{"compound": "yttrium hafnium oxide (Y2HfO5)", "space_group": "Cmcm", "method": "r2SCAN", "relative change in cell parameter a (%) for a relative volume change of 1%": 0.36, "relative change in lattice constant b (%) for a volume expansion of 1%": 0.28, "percentage lattice strain Δc/c at 1% volume dilatation": 0.36}
{"compound": "thortveitite (Sc2Si2O7)", "space_group": "C2/m", "method": "r2SCAN+D3(BJ)-ATM", "lowest q = 0 optical phonon frequency ν_opt (minus sign if imaginary) [cm^-1]": 138.9, "direction-averaged optical dielectric constant": 3.335, "directionally averaged long-wavelength refractive index": 1.826, "experiment": "refractive index = 1.793 (thortveitite, single crystal, at 589 nm, middle principal value)"}
{"compound": "La-Pt-Pd-In compound LaPtPdIn", "space_group": "P63mc", "method": "MACE-MPA-0 (machine-learned potential)", "volume [Å³ per atom]": 22.7}
{"compound": "Sr-Rh compound Sr2Rh", "space_group": "Fm-3m", "method": "r2SCAN", "shear modulus [GPa]": 12.1, "Young's modulus E [GPa]": 32.5, "Poisson ratio": 0.34, "mass per unit volume [g/cm³]": 4.78, "K [GPa]": 33.5, "universal anisotropy": 7.0}
{"compound": "Ce-Ni-Al compound CeNiAl", "space_group": "P-62m", "method": "r2SCAN", "absorptive part of the interband relative permittivity at 0.5 eV": 57, "absorptive part of the interband relative permittivity at 0.75 eV": 49, "absorptive part of the interband relative permittivity at 1 eV": 43, "absorptive part of the interband relative permittivity at 1.25 eV": 38, "absorptive part of the interband relative permittivity at 1.5 eV": 33, "absorptive part of the interband relative permittivity at 2 eV": 20}
{"compound": "R-3 MgPdF6(0001) on a P312 SrGeTeO6(0001) substrate", "method": "r2SCAN+rVV10 with HSE06 band edges", "valence band offset E_v(MgPdF6) − E_v(SrGeTeO6) [eV]": -0.650, "conduction band offset E_c(MgPdF6) − E_c(SrGeTeO6) [eV]": -1.66}
{"compound": "Fr2NaMoBr6", "space_group": "Fm-3m", "method": "r2SCAN+U+rVV10", "magnetic moment per atom [Bohr magnetons per atom]": 0.00}
{"compound": "molybdenum nickel boride (MoNiB2)", "space_group": "Pnma", "method": "r2SCAN", "C11 [GPa]": 539, "C12 [GPa]": 217, "C13 [GPa]": 155, "C22 [GPa]": 529, "C23 [GPa]": 206, "C33 [GPa]": 344}
{"compound": "rubidium mercury hydride (Rb2HgH4)", "space_group": "Cmcm", "system": "(110)-oriented surface", "method": "r2SCAN", "VBM depth below vacuum [eV]": 3.97}
{"compound": "rutile iron difluoride", "method": "r2SCAN+D3", "remark": "D3 may have made this false; in its own antiferromagnetic order", "magnetic moment per atom [Bohr magnetons per atom]": 0.00, "experiment": "FeF2 (amorphous): saturation moment per atom = 1.3 μB (film, approximate; saturated at high field, below 21 K, magnetization)"}
{"compound": "RaRe2O8", "space_group": "P-3m1", "method": "r2SCAN+rVV10", "calculated smallest valence-to-conduction band separation at the same k-point [eV]": 4.46, "calculated E_gap with SO coupling [eV]": 4.39}
{"compound": "V-Mn-Ni compound VMn3Ni12", "space_group": "P4/mmm", "method": "r2SCAN", "volume [Å³ per atom]": 11.1}
{"compound": "lutetium zirconium titanium phosphide (LuZrTi2P2)", "space_group": "I4mm", "method": "r2SCAN+D3(BJ)", "volume [Å³ per atom]": 16.8}
{"compound": "melt-quenched amorphous Ge44Te22Se11S23 (at.%)", "method": "r2SCAN+rVV10", "remark": "a learned potential made the glass", "mass density ρ_m [g/cm³]": 4.538, "elastic modulus [GPa]": 25.556, "average number of nearest neighbors per atom": 2.840, "bond length (mean) [Å]": 2.493, "formation energy [eV/atom]": -0.092}
{"compound": "Ga0.367Al0.633N", "space_group": "P63mc", "system": "random solid solution", "method": "HSE06", "calculated E_gap with SO coupling [eV]": 4.60, "calculated bowing constant of the band gap [eV]": 0.50}
{"compound": "Ni2LaPN", "space_group": "Cmcm", "method": "optB86b-vdW", "D(E) averaged from about 0.4 eV below to about 0.4 eV above E_F [states/eV per atom]": 0.671}
{"compound": "SnCrAsO6", "space_group": "P42nm", "method": "r2SCAN+U", "chromium phonon band centre [cm^-1]": 322, "tin phonon band centre [cm^-1]": 219, "arsenic phonon band centre [cm^-1]": 306, "oxygen phonon band centre [cm^-1]": 501}
{"compound": "calcium chromium iron carbide (CaCrFeC2)", "space_group": "I-4m2", "method": "r2SCAN", "principal EFG component V_zz at the Ca site [×10²¹ V/m²]": -2.59, "calcium electric field gradient (EFG) asymmetry parameter": 0.00, "magnitude of the Ca quadrupole coupling constant [MHz]": 2.55, "max. NQR freq. (Ca) [MHz]": 0.547, "principal EFG component V_zz at the Cr site [×10²¹ V/m²]": 7.36, "chromium electric field gradient (EFG) asymmetry parameter": 0.00}
{"compound": "Pd5PtCu6", "space_group": "Cmmm", "method": "r2SCAN", "real part of the dielectric constant at a wavelength of 633 nm": -8.5, "optical dielectric constant (imaginary part, 633 nm)": 20}
{"compound": "Cs4B9S9(100) surface", "space_group": "P-1", "system": "Cs3S-terminated, with S beneath, from the bulk band edges", "method": "r2SCAN", "conduction band minimum below the vacuum level [eV]": 1.15}
{"compound": "La-Y-Au compound LaYAu4", "space_group": "P4/mmm", "method": "r2SCAN", "absorptive part of the interband relative permittivity at 0.5 eV": 26, "absorptive part of the interband relative permittivity at 0.75 eV": 18, "absorptive part of the interband relative permittivity at 1 eV": 19, "absorptive part of the interband relative permittivity at 1.25 eV": 24, "absorptive part of the interband relative permittivity at 1.5 eV": 21, "absorptive part of the interband relative permittivity at 2 eV": 14}
{"compound": "Mo-Rh-Zn compound MoRh3Zn2", "space_group": "P4/mmm", "system": "(101)-oriented surface, 10.9-Å-thick slab", "method": "r2SCAN+SOC", "D(E) averaged from about 0.2 eV below to about 0.2 eV above E_F [states/eV per atom]": 0.669}
{"compound": "barium lanthanum sulfide (BaLaS2)", "space_group": "R-3m", "method": "r2SCAN+rVV10", "real part of the dielectric constant at a wavelength of 633 nm": 1.3, "optical dielectric constant (imaginary part, 633 nm)": 1.9}
{"compound": "strontium gallium phosphide (Sr3Ga2P4)", "space_group": "C2/c", "system": "Fe_Ga defect, under the most favorable growth conditions for the defect", "method": "r2SCAN with HSE06 band edges", "formation energy in the +2 charge state with the Fermi level at the valence band maximum [eV]": 1.09, "formation energy in the +1 charge state with the Fermi level at the valence band maximum [eV]": 0.59, "formation energy in the 0 charge state with the Fermi level at the valence band maximum [eV]": 0.67, "formation energy in the -1 charge state with the Fermi level at the valence band maximum [eV]": 1.60, "formation energy in the -2 charge state with the Fermi level at the valence band maximum [eV]": 3.24, "formation energy in the -3 charge state with the Fermi level at the valence band maximum [eV]": 5.42}